Simulation summary

Calculations on AsMgPSn (I2₁2₁2₁, No. 24) with r²SCAN + SOC yield a valence split off energy of 0.19 eV, a valence spin splitting of 1 meV, a valence spin splitting coefficient α of 0.09 eV Å and a conduction spin splitting of 0.00 meV.
With r²SCAN + SOC, we obtain for SrCaSe2 (P4/mmm) a valence split off energy of 0.40 eV, a valence spin splitting of 0.00 meV, a valence spin splitting coefficient α of 0.00 eV Å, a conduction spin splitting of 0.00 meV and a conduction spin splitting coefficient α of 0.00 eV Å.
With r²SCAN + SOC, we obtain for ordered ZnSe₀.₂S₀.₈ (I4̄m2, No. 119) a valence split off energy of 0.15 eV, a valence spin splitting of 0.00 meV and a conduction spin splitting of 0.00 meV.
Calculations on CaCuSSe₂Y (Cmcm, No. 63) with r²SCAN + SOC yield a valence split off energy of 0.11 eV, a valence spin splitting of 0.00 meV, a valence spin splitting coefficient α of 0.00 eV Å, a conduction spin splitting of 0.00 meV and a conduction spin splitting coefficient α of 0.00 eV Å.
With r²SCAN + SOC, we obtain for AlFeRhTi (F4̄3m, No. 216) a valence split off energy of 0.031 eV, a valence spin splitting of 0.00 meV and a conduction spin splitting of 0.00 meV.